First-principles data

## rhombohedral As (0001) on a cubic ZrO₂ (111) substrate
r²SCAN+rVV10 with HSE06 band edges results
remark: this method failed a lab check: a barrier's change between two metals on one substrate
Schottky barrier to the conduction band: 1.81 eV
Schottky barrier to the valence band: 3.19 eV

## tetragonal La₂CuAg₃Al₄ (P4̄m2)
r2SCAN results
Ag–Al nearest-neighbor distance: 2.56 Å
Cu–Al nearest-neighbor distance: 2.56 Å
La–Al nearest-neighbor distance: 3.39 Å

## monoclinic Sc₂FeGe₂ (C2/m)
r2SCAN results
normalized volume derivative of the magnetic moment, (V/M)(dM/dV): 1.21
bulk modulus −V(∂P/∂V): 102 GPa

## trigonal RuCo₂NiSi₂ (P3m1)
r2SCAN results
remark: doubtful
incompressibility: 234 GPa

## monoclinic Cu₂CdSiSe₂S₂ (C2)
r²SCAN + SOC results
remark: The undoped crystal's own electrons and holes change the coefficient by 10 μV/K or more up to 10¹⁸ per cm³ at 900 K, and the second set's often at heavier doping and lower temperature too. Those values hang on the gap, and on giving electrons and holes the same relaxation time. r2SCAN usually makes a gap too narrow. HSE06 gives these bands a gap of 1.85 eV
intrinsic S at 600 K: -632 μV K⁻¹
intrinsic S at 900 K: -419 μV K⁻¹

## orthorhombic Zr₃RuB₇ (Cmcm)
r2SCAN results
volume per atom: 10.3 A^3/atom

## tetragonal HfGa₂ (I4₁/amd)
HSE06 + SOC results
intrinsic S at 600 K: 7 μV K⁻¹
intrinsic S at 900 K: 12 μV K⁻¹

## Wadsley–Roth Nb₁₂WO₃₃
HSE06 results
calculated E_gap: 3.44 eV

## rhombohedral InGaN₂ (R3̄m), -0.8% (101̄0) biaxial strain
PET-OMAD-S (machine-learned potential) results
volume per atom: 10.9 A^3/atom

## triclinic C₁₃H₁₀N₂O₂ (P1̄)
r²SCAN+rVV10 results
energy above the convex hull: 234 meV/atom
atomisation energy per atom: 5.26 eV per atom
calculated density: 1.44 g/cm3

## tetragonal Ba₂YB₁₈ (P4/mmm)
r2SCAN results
lightness in the CIE L*a*b* color space: 56
color coordinate a*: -3
b* coordinate in CIELAB colour space: -8
C*_ab: 8

## BaMg2Al2 (I4/mmm)
r2SCAN results
Ba-5d N(E_F) per eV per Ba atom: 0.56
Al-3p N(E_F) per eV per Al atom: 0.70